First-principles data

YCo3B2 (space group P6/mmm)
functional: r2SCAN
volume of the conventional unit cell: 64.26 Å³
number of formula units Z: 1

Ca2Sn2SbP (space group P4mm)
functional: optB88-vdW
unit cell volume: 178.5 Å³
number of formula units Z: 1

Na2CdSnSe4 (space group I-4)
functional: MACE-MPA-0 (machine-learned potential)
volume of the unit cell: 505.6 Å³
number of atoms in the cell: 16
volume per atom: 31.60 Å³

Th2FeSi3 (space group P6/mmm)
functional: r2SCAN+rVV10
volume of the conventional unit cell: 239.3 Å³
number of formula units Z: 2

spinel CdAl2S4
functional: r2SCAN
conventional cell volume: 1092 Å³
number of atoms in the cell: 56

Nb6FeRu (space group Pm-3)
functional: r2SCAN
cell volume V (Z = 1): 132.5 Å³
volume per atom: 16.56 Å³

PbSrTi2O6 (space group P4/mmm)
functional: MACE-MPA-0+D3(BJ) (machine-learned potential)
volume of the conventional unit cell (Z = 1): 121.9 Å³

ScTiMn4 (space group R3m)
functional: r2SCAN
unit cell volume (hexagonal axes, 18 atoms): 281.3 Å³